Simulation summary

Formula  Space group  Functional  Principal component of the electric field gradient at the silicon site [×10²¹ V/m²]  Electric field gradient asymmetry η at the silicon nucleus
U4Re7Si6  Im-3m  r2SCAN  0.37  0.00